Q: What does r2SCAN give for La12Ru6Sn intermetallic in Im-3?
A: The unscreened free-electron (Drude) plasma energy is 2.15 eV, the position of the lowest plasmon resonance is 10.94 eV, the −ε′/ε″ (633 nm) is 0.13, the solar absorptance αs (opaque) is 41 %, the visible light transmittance of a 10 nm film is 21 % and the average imaginary part of the interband relative permittivity (800–2500 nm) is 37.

Task: estimate the r2SCAN result for Ca2RuZnN in P4/mmm.
Answer: Ca 3d PDOS at EF (states/eV/Ca atom) 0.38, Ru 4d PDOS at EF (states/eV/Ru atom) 0.61, Zn 3d PDOS at EF (states/eV/Zn atom) 0.004 and N 2p PDOS at EF (states/eV/N atom) 0.20

Task: estimate the HSE06 result for KTlBiF6 (potassium thallium bismuth fluoride) in Pc.
Answer: calculated VBM–CBM gap 3.23 eV

Task: estimate the r2SCAN+rVV10 shifted to the HSE06 gap result for C4H11GaN2S2 in P21/c.
Answer: n∞ 1.85, electronic part of the relative permittivity (εel) 3.42, 589 nm refractive index 1.89, zero-frequency electronic birefringence Δn(0) 0.080, birefringence at a wavelength of 589 nm 0.088 and Vd 31

Q: What does r2SCAN+rVV10 give for In7As5Te3 in Cm?
A: The E_form is -0.37 eV per atom.

Task: estimate the r2SCAN+rVV10 result for C6H10O in P212121.
Answer: average electron effective mass 8.10 m_0

Task: estimate the r2SCAN result for CsRb2Sn2F7 (cesium rubidium tin fluoride) in C2/m.
Answer: Rb NQCC (absolute value) 16.4 MHz, maximum rubidium nuclear quadrupole resonance (NQR) frequency 8.24 MHz, principal component of the electric field gradient at the tin site -24.2 ×10²¹ V/m² and Sn-site field-gradient asymmetry parameter 0.07

Task: estimate the r2SCAN+rVV10 result for Mg3P2O8(011) covered by Ti5Si3(10-10).
Answer: shortest nearest-neighbour distance across the interface 2.05 Å and interface dipole barrier 0.02 eV

Task: estimate the r2SCAN + SOC result for Ag3VF8 in C222.
Answer: magnetocrystalline anisotropy energy per unit volume 0.079 MJ/m³ and E_MCA 0.11 meV per magnetic atom

Q: What does PET-OMat-S (machine-learned potential) give for Er2PdAg in P4/mmm (remark: without LO-TO splitting)?
A: The top zone-centre optical mode is 117 1/cm.

Task: estimate the r2SCAN result for SrAg4In8 intermetallic in I4/mmm.
Answer: ħω_p,a 5.2 eV and ħω_p,c 5.4 eV

Q: What does PBEsol give for substitutional Al on the Sb site (AlSb) in Ti7Nb3Ga3Sb3 (titanium niobium gallium antimonide) in P-62m (1 out of 6)?
A: The substitution energy E_sub is 0.55 eV.

Task: estimate the LDA result for Nb5CN4 in R-3m (remark: doubtful).
Answer: electronic DOS in a window of about ±0.2 eV centered on the Fermi energy 0.466 states/eV per atom

Task: estimate the MACE-MPA-0 (machine-learned potential) result for Ga3AlPAs3 in Pmm2.
Answer: average volume per atom 22.8 Å3/atom

Task: estimate the r2SCAN + SOC result for free carriers (electrons) in CuCdAlTe3 (copper cadmium aluminum telluride) in Cm.
Answer: maximum PF/τ at 300 K 10 ×10¹⁰ W/(m K² s), maximum PF/τ at 600 K 28 ×10¹⁰ W/(m K² s) and maximum PF/τ at 900 K 47 ×10¹⁰ W/(m K² s)

Q: What does MACE-MPA-0+D3(BJ) (machine-learned potential) give for AgHfPO5 in C2/c (remark: without LO-TO splitting)?
A: The top zone-centre optical mode is 1037 1/cm.

Task: estimate the r2SCAN result for Sr2Pd6SiP in R-3m.
Answer: L* value 74, CIELAB a* (+ red, − green) 0.00, CIELAB b* -1 and C*ab 1

Task: estimate the HSE06 result for the (311) surface of L12 Pt3Sn in Pm-3m (7.2 Å film) (remark: doubtful: it includes the strain energy of another functional's geometry).
Answer: surface energy σ 1.74 J/m²

Q: What does HSE06 + SOC give for free carriers (electrons) in CaIn2As2 (calcium indium arsenide) in R-3m?
A: The maximum S²σ/τ at 300 K for abs(S) ≥ 100 μV/K is 1.2 ×10¹⁰ W/(m K² s) and the maximum S²σ/τ at 600 K for abs(S) ≥ 100 μV/K is 17 ×10¹⁰ W/(m K² s).

Task: estimate the PBEsol result for Hf2Nb2C3As in P63/mmc.
Answer: bulk modulus 239 GPa

Q: What does r2SCAN give for La2PtGe2 (lanthanum platinum germanide) in C2/m?
A: The E_form is -1.10 eV per atom.

Task: estimate the r2SCAN result for the (010) surface of EuPdIn2 intermetallic in Cmcm (outermost layer Eu, subsurface 2 In).
Answer: electron work function 2.89 eV

Task: estimate the r2SCAN result for the (10-1) surface of Sr2YIrO6 (strontium yttrium iridium oxide) in P21/c (outermost layer O, subsurface O and O).
Answer: isotropic part of the surface stress tensor (positive for tension) 1.2 N/m

Task: estimate the r2SCAN result for Ba3Mg2Zn4 in C2/m (remark: metallic, and in good metals electrons carry most of the heat).
Answer: Pugh ratio (K/G) 2.55, longitudinal sound velocity 3.04 km/s, transverse speed of sound 1.54 km/s, mean sound velocity vm 1.73 km/s, Debye characteristic temperature 164 K and minimum lattice thermal conductivity κ_min 0.35 W/m·K

Q: What does r2SCAN give for CaYGa4 intermetallic in I-4m2?
A: The average imaginary part of the interband relative permittivity (800–2500 nm) is 16.

Q: What does r2SCAN give for La4Fe intermetallic in Fdd2?
A: The resistivity–mean free path product along the worst axis is 42.4 ×10⁻¹⁶ Ω m² and the spin polarisation of the current is 28 %.

Q: What does r2SCAN give for YPd9Sn2 in P4/mmm?
A: The reflectance (λ = 450 nm) is 57 %, the reflectance (λ = 550 nm) is 60 %, the reflectance (λ = 633 nm) is 61 % and the reflectance (λ = 650 nm) is 62 %.

Q: What does dielectric-dependent PBE0 give for Sr0.7Dy0.3O1.15/4H-SiC (remark: a learned potential made the glass; 4f levels left out)?
A: The calculated band gap of the dielectric is 4.455 eV.

Task: estimate the HSE06 result for Cs2DyTmSe4 (cesium dysprosium thulium selenide) in P2/m (remark: 4f levels left out).
Answer: calculated minimum direct band gap 2.56 eV

Q: What does r2SCAN give for CrPt5 in Cmmm?
A: The average volume per atom is 15.0 Å3/atom.

Q: What does r2SCAN+rVV10 give for P213 PtAl(100) on P42/nmc ZrO2(100), fit 2 (remark: this method failed a lab check: work of separation)?
A: The separation work is 1.70 J/m².

Q: What does HSE06 give for Cl on O's site in Bi6ZnO7(PO4)2 in C2 (site 4c at 0.07 0.91 0.71) (remark: further charges may be stable)?
A: The (+/0) charge transition level above the VBM is 3.37 eV, the (+/0) charge transition level below the CBM is 0.69 eV, the (0/-) charge transition level above the VBM is 3.89 eV and the (0/-) charge transition level below the CBM is 0.17 eV.